Simulation summary

According to r2SCAN meta-GGA, Cr2InSi in P-1, no. 2 has a volume of the unit cell of 760.3 Å³ and a number of atoms in the cell of 48.

At the DFT (PBEsol) level, Cs2K2ZnBi2 in R-3m, no. 166 shows a unit-cell volume (hexagonal axes) of 1003 Å³, a number of atoms in the cell of 21 and a volume per atom of 47.74 Å³.

According to DFT (PBEsol), Nb4V in I4/m, no. 87 has a unit-cell volume (Z = 2) of 166.3 Å³.

According to r²SCAN+rVV10, Sr3MoTe5 in P-1 has a cell volume (Z = 4) of 1202 Å³.

According to r2SCAN meta-GGA, Ba3Sc2O5S in P4/mmm, no. 123 has a conventional cell volume (11 atoms) of 196.5 Å³ and a volume per atom of 17.86 Å³.

According to r2SCAN meta-GGA, LuPd2Si2 in I4/mmm, no. 139 has a cell volume (Z = 2) of 165.1 Å³.

At the r²SCAN+rVV10 level, Cs2ScBr5 in P4/mmm shows a conventional cell volume of 311.4 Å³, a number of atoms in the cell of 8 and a volume per atom of 38.93 Å³.

According to r2SCAN meta-GGA, MnCo2Ru in P4/mmm, no. 123 has a cell volume V of 49.28 Å³ and a number of formula units Z of 1.

According to DFT (PBEsol), Sr2PtTeO6 in C2/m, no. 12 has a cell volume of 318.2 Å³ and a number of formula units Z of 2.

According to DFT (PBEsol), Ta3VW2N6 in Pmm2, no. 25 has a volume of the conventional unit cell of 121.5 Å³ and a number of formula units Z of 1.

According to AM05, SrPd2Al3 in P6/mmm, no. 191 has a conventional cell volume of 111.2 Å³ and a number of atoms in the cell of 6.

At the r2SCAN meta-GGA level, Ti4MnPd3 in P4/mmm, no. 123 shows a cell volume V of 119.6 Å³, a number of atoms in the cell of 8 and a volume per atom of 14.95 Å³.